monoclinic LuO2H2Br (P2_1/m) | r2SCAN+rVV10 | exfoliation energy 40.2 meV/Å² | exfoliation energy 74 meV/atom | layer ionisation energy 6.82 eV | layer electron affinity 2.90 eV | layer thickness between outermost nuclei 5.61 Å